First-principles data

1. MgTaIrZn intermetallic (F4̄3m, no. 216): DFT-r2SCAN mean Bader atomic volume of magnesium 5.0 Å³, mean Bader atomic volume of tantalum 15.1 Å³, mean Bader atomic volume of iridium 26.8 Å³, mean Bader atomic volume of zinc 15.2 Å³